| Crystal | Space group | Method | Formation energy from the elements [eV/atom] |
|---|---|---|---|
| Li5Pd8Bi3 | Pm-3m, No. 221 | r2SCAN+rVV10 | -0.41 |